PET-OMAD-S (machine-learned potential) gives Ga4AlSb5 [I-4] a cell volume V of 572.7 Å³ and a number of atoms in the cell of 20.
r²SCAN+rVV10 predicts that Zn3Ru8Te19 [Cmc21] has a cell volume V of 2834 Å³ and a number of formula units Z of 4.
DFT (PBEsol) gives Sc3PdGa2 [P4/mmm] a cell volume V (Z = 1) of 107.5 Å³ and a volume per atom of 17.91 Å³.
PET-OMat-S+D3(BJ) (machine-learned potential) predicts that 3R-molybdenum diselenide has a cell volume V (hexagonal axes) of 177.4 Å³ and a number of atoms in the cell of 9.
DFT (r2SCAN) predicts that La5Ga2Sn [I4/mcm] has a cell volume V (Z = 4) of 1001 Å³ and a volume per atom of 31.29 Å³.
r²SCAN+rVV10 predicts that C10H8Cu2N8 [P21/c] has a cell volume V of 562.2 Å³ and a number of atoms in the cell of 56.
DFT (PBEsol) predicts that Y2AlN3 [Immm] has a cell volume V (Z = 2) of 150.5 Å³.
DFT (r2SCAN) gives MgCd3F8 [Immm] a cell volume V (24 atoms) of 338.2 Å³.
DFT (PBEsol) gives MgMnCoPt [P-42m] a cell volume V (16 atoms) of 213.0 Å³.
DFT (PBE) gives NaSrBi [P-62m] a cell volume V of 307.9 Å³ and a number of formula units Z of 3.
DFT (PBEsol) predicts that Ba4TeSeI2 [Cmmm] has a cell volume V (16 atoms) of 624.9 Å³.
SevenNet-l3i5 (machine-learned potential) predicts that Co6IrPt [P4/mmm] has a cell volume V of 93.86 Å³, a number of atoms in the cell of 8 and a volume per atom of 11.73 Å³.
DFT (LDA) gives TiSSe [P3m1] a cell volume V (3 atoms) of 56.32 Å³ and a volume per atom of 18.77 Å³.
DFT (PBE) gives Hf5GaSb2 [I4/mcm] a cell volume V (Z = 4) of 667.5 Å³ and a volume per atom of 20.86 Å³.
MACE-MPA-0+D3(BJ) (machine-learned potential) predicts that HfGe2TiO8 [I-4] has a cell volume V of 239.2 Å³ and a number of atoms in the cell of 24.
DFT (PBE) predicts that yttrium niobate [P2/c] has a cell volume V of 149.6 Å³ and a number of atoms in the cell of 12.